With DFT (r2SCAN), we obtain for Ni2Cu2Al2In (Amm2) an E_form of -0.24 eV/atom.

With DFT-PBEsol, we obtain for Na2ZnSiS4 (Pc) an E_form of -0.96 eV/atom.

Calculations on Ca2RuIr3Ge4 (P-4m2) with DFT (r2SCAN) yield an E_form of -0.65 eV/atom.

Calculations on Fe6Al2C (Fm-3m) with DFT (r2SCAN) yield an E_form of -0.03 eV/atom.

With BEEF-vdW, we obtain for Zr3TiCo4Ni4Zn4 (I-42m) (remark: doubtful: it includes the strain energy of another functional's geometry) an E_form of -0.32 eV/atom.

With DFT (r2SCAN), we obtain for SrU2S5 (P2_1/c) an E_form of -2.02 eV/atom.

Calculations on Cs4Ag2AsP (Amm2) with MACE-MPA-0+D3(BJ) (machine-learned potential) yield an E_form of -0.32 eV/atom.

With RPA@r²SCAN, we obtain for Sc2Ni2Ge (Immm) an E_form of -0.63 eV/atom.

With DFT (r2SCAN), we obtain for AlSn4 (P2/c) an E_form of 0.20 eV/atom.

With DFT (r2SCAN), we obtain for Fe10BeSi6 (P-31m) an E_form of -0.22 eV/atom.

With r²SCAN+rVV10, we obtain for C32H22Cd2N6O14 (P-1) an E_form of -0.31 eV/atom.

Calculations on Sb2O4(SO4) (P-1) with hybrid DFT (HSE06) yield an E_form of -1.23 eV/atom.

Calculations on In2PSb (R3m) with PET-MAD-S 1.6 (machine-learned potential) yield an E_form of -0.25 eV/atom.

With DFT (r2SCAN), we obtain for Sc2Fe3Ir (R-3m) an E_form of -0.48 eV/atom.

With AM05, we obtain for Mo4CrAlN2 (P-6m2) (remark: doubtful: it includes the strain energy of another functional's geometry) an E_form of -0.09 eV/atom.

With hybrid DFT (HSE06), we obtain for AlB2-type TaB2 (P6/mmm) an E_form of -0.72 eV/atom. As measured, it has a formation enthalpy of -50.2 kcal/mol, or -0.726 eV/atom.